Simulation summary

triclinic BaCo(CO3)2 (space group P-1, #2) by r²SCAN+U -> total magnetic moment per formula unit 0.00 μB
monoclinic Hf2Fe7 (space group C2/m, #12) by DFT-PBEsol -> magnetic moment per formula unit 13.35 μB